Task: estimate the r2SCAN result for a (001) slab of monoclinic strontium indium niobium oxide Sr2InNbO6 [P2_1/c] (outermost layer O, subsurface 2 Sr, from the bulk band edges).
Answer: surface ionization energy 4.51 eV